| Crystal | Space group | Method | Surface energy γ of the lowest-energy face in its most stable termination [J/m2] | Φ (lowest-energy face, lowest-energy termination) [eV] |
|---|---|---|---|---|
| Ti4C3N | R-3m | DFT (r2SCAN) | 1.66 | 3.88 |